[r2SCAN] Ti4C2BiS (P-6m2): optical absorption per unit volume of a small spherical particle in water between 400 and 700 nm = 17 μm²/μm³, optical absorption per unit volume of a small spherical particle in water between 700 and 1350 nm = 5.4 μm²/μm³
[r2SCAN+rVV10] SrSn2Br6·5H2O (C2/c): closest O–H contact distance = 0.97 Å, closest H–Br contact distance = 2.33 Å, closest Sr–O contact distance = 2.50 Å, closest Sn–Br contact distance = 2.75 Å